Computed values

Q: What does r2SCAN+rVV10 give for Bi₂S₆Ta₃ (space group P6₃/mcm)?
A: The spin polarisation of the current, negative for the minority spin is 0.00 %, the root-mean-square Fermi velocity is 4.29 10⁵ m/s, the resistivity times mean free path is 35.1 10⁻¹⁶ Ω m², the resistivity times mean free path, along the best axis is 29.4 10⁻¹⁶ Ω m², the plasma frequency along a is 2.60 eV and the plasma frequency along b is 2.60 eV.

Task: estimate the DFT-r2SCAN result for AlAu₄Pt₂ (space group I4/mmm).
Answer: spin polarisation of the current, negative for the minority spin 0.00 %, lowest plasma frequency of any direction 7.42 eV, highest plasma frequency of any direction 8.22 eV, resistivity times mean free path 10.4 10⁻¹⁶ Ω m², resistivity times mean free path, along the best axis 9.5 10⁻¹⁶ Ω m² and resistivity times mean free path, along the worst axis 11.0 10⁻¹⁶ Ω m²